- Sn2O3 in P21/c: GLLB-SC calculated difference between the direct and fundamental band gaps (GLLB-SC) 0.02 eV